First-principles data

With RPBE, we obtain for fcc Cu a DOS near EF (about ±0.2 eV) of 0.299 states/eV per atom, a Fermi velocity averaged over the Fermi surface of 11.19 10⁵ m/s, an intraband plasma frequency ωp (isotropic average) of 8.949 eV and a direction-averaged ρλ of 6.928 10⁻¹⁶ Ω m². Measurements on it find a plasma energy of 8.4 eV (300 K, infrared Drude fit).
Calculations on LiNiBC (P4/nmm, tetragonal) with r²SCAN yield a DOS near EF (about ±0.2 eV) of 0.623 states/eV per atom.
Calculations on AlB2-type TaB2 (P6/mmm) (at 8 GPa) with r²SCAN yield a DOS near EF (about ±0.2 eV) of 0.306 states/eV per atom, a Fermi velocity averaged over the Fermi surface of 9.356 10⁵ m/s, an intraband plasma frequency ωp (isotropic average) of 9.572 eV, an unscreened plasma energy in the basal plane of 9.410 eV, a ħω_p,c of 9.887 eV and a direction-averaged ρλ of 5.584 10⁻¹⁶ Ω m².
With GGA-PBEsol, we obtain for LuPd2Sn (Fm-3m, cubic) a DOS near EF (about ±0.2 eV) of 0.438 states/eV per atom, a Fermi velocity averaged over the Fermi surface of 5.716 10⁵ m/s, a polycrystalline shear modulus in the Voigt-Reuss-Hill approximation of 31.87 GPa, a VRH Young's modulus of 88.55 GPa, an elastic stiffness constant C11 of 155.4 GPa and an elastic stiffness constant C12 of 121.6 GPa.
Calculations on CoAl (Pm-3m) (on the lattice of IrAl) with LAK yield a DOS near EF (about ±0.2 eV) of 0.744 states/eV per atom, a Fermi velocity averaged over the Fermi surface of 4.125 10⁵ m/s, a spin polarization around the Fermi energy of -36.68 % and a highest spin moment of any atom of 0.936 μB.
Calculations on a 2D sheet of CoI2 (bilayer, one layer rotated by 180°, I over deeper-lying I) with rev-vdW-DF2 yield a DOS near EF (about ±0.2 eV) of 0.854 states/eV per atom, a spin polarization around the Fermi energy of 98.42 % and a highest spin moment of any atom of 0.902 μB.
Calculations on TaW2Mo (Pmmm) with GGA-PBE yield a DOS near EF (about ±0.2 eV) of 0.406 states/eV per atom and a Fermi velocity averaged over the Fermi surface of 7.400 10⁵ m/s.
Calculations on LaAl2 (Fd-3m, cubic) (fixed CaAl2 cell) with optB88-vdW yield a DOS near EF (about ±0.2 eV) of 0.628 states/eV per atom.
With PBE+D3(BJ), we obtain for a 2D sheet of VAsBr (bilayer, 0° twist, As at the hollow site) a DOS near EF (about ±0.2 eV) of 0.632 states/eV per atom, a spin polarization around the Fermi energy of -19.99 %, a highest spin moment of any atom of 0.744 μB and a bilayer E_bind per unit area of 0.568 J/m2.
Calculations on Lu (P6_3/mmc, hexagonal) (+2% isotropic strain within the (0001) plane) with r²SCAN yield a DOS near EF (about ±0.2 eV) of 1.639 states/eV per atom, a Fermi velocity averaged over the Fermi surface of 3.068 10⁵ m/s, an intraband plasma frequency ωp (isotropic average) of 4.054 eV, an unscreened plasma energy in the basal plane of 3.449 eV, a ħω_p,c of 5.052 eV and a direction-averaged ρλ of 10.36 10⁻¹⁶ Ω m².
With PW91, we obtain for Y2C (R-3m) a DOS near EF (about ±0.2 eV) of 0.931 states/eV per atom and a Fermi velocity averaged over the Fermi surface of 2.204 10⁵ m/s.
With GGA-PBE, we obtain for bcc Ta a DOS near EF (about ±0.2 eV) of 1.306 states/eV per atom and a Fermi velocity averaged over the Fermi surface of 6.105 10⁵ m/s.
Calculations on NbW2Mo3 (C2/m, monoclinic) with r²SCAN yield a DOS near EF (about ±0.2 eV) of 0.433 states/eV per atom.
Calculations on bct In (+0.5% isotropic strain within the (001) plane) with PBEsol+SOC yield a DOS near EF (about ±0.2 eV) of 0.440 states/eV per atom and a Fermi velocity averaged over the Fermi surface of 14.98 10⁵ m/s.
With revPBE, we obtain for rock-salt TaC (under biaxial strain of +1% in the (001) plane, other dimensions fixed) a DOS near EF (about ±0.2 eV) of 0.319 states/eV per atom, a Fermi velocity averaged over the Fermi surface of 9.480 10⁵ m/s, a ΔE vs. the undeformed cell of 6.207 meV per atom and a ⟨σ∥⟩ (tension positive) of 8.059 GPa.
Calculations on V2O5 (I4/mmm, tetragonal) (fixed Ta2O5 cell) with GGA-PBE yield a DOS near EF (about ±0.2 eV) of 0.378 states/eV per atom and a highest spin moment of any atom of 0.204 μB.
Calculations on LaRu2Si2 (I4/mmm) with GGA-PBE yield a DOS near EF (about ±0.2 eV) of 0.468 states/eV per atom.
Calculations on tetragonal LaC2 (+1.2% isotropic strain within the (001) plane) with r²SCAN yield a DOS near EF (about ±0.2 eV) of 0.336 states/eV per atom, a Fermi velocity averaged over the Fermi surface of 7.376 10⁵ m/s, an intraband plasma frequency ωp (isotropic average) of 5.661 eV, an unscreened plasma energy in the basal plane of 5.107 eV, a ħω_p,c of 6.633 eV and a direction-averaged ρλ of 12.87 10⁻¹⁶ Ω m².
With GGA-PBEsol, we obtain for SrSi2 (P6/mmm) (on the lattice of SrGa2) a DOS near EF (about ±0.2 eV) of 0.606 states/eV per atom, a Fermi velocity averaged over the Fermi surface of 6.251 10⁵ m/s, an intraband plasma frequency ωp (isotropic average) of 5.546 eV, an unscreened plasma energy in the basal plane of 6.394 eV, a ħω_p,c of 3.242 eV and a direction-averaged ρλ of 11.91 10⁻¹⁶ Ω m².
Calculations on Ba (Im-3m, cubic) with revPBE yield a DOS near EF (about ±0.2 eV) of 1.302 states/eV per atom, a Fermi velocity averaged over the Fermi surface of 3.519 10⁵ m/s, an intraband plasma frequency ωp (isotropic average) of 2.582 eV and a direction-averaged ρλ of 28.73 10⁻¹⁶ Ω m².
With LDA, we obtain for the (101) surface of Zr2Si (I4/mcm) (6.2 Å film) a DOS near EF (about ±0.2 eV) of 1.070 states/eV per atom.
With rev-vdW-DF2, we obtain for TaWN2 (Pmm2, orthorhombic) (+3% isotropic strain within the (100) plane) a DOS near EF (about ±0.2 eV) of 0.418 states/eV per atom, a Fermi velocity averaged over the Fermi surface of 4.720 10⁵ m/s, a ΔE vs. the undeformed cell of 40.50 meV per atom and a ⟨σ∥⟩ (tension positive) of 19.30 GPa.
Calculations on L10 NiCu (P4/mmm) with GGA-PBE (remark: doubtful) yield a DOS near EF (about ±0.2 eV) of 1.208 states/eV per atom.
Calculations on CaGa2 (R-3m, rhombohedral) with AM05 yield a DOS near EF (about ±0.2 eV) of 0.457 states/eV per atom and a Fermi velocity averaged over the Fermi surface of 7.353 10⁵ m/s.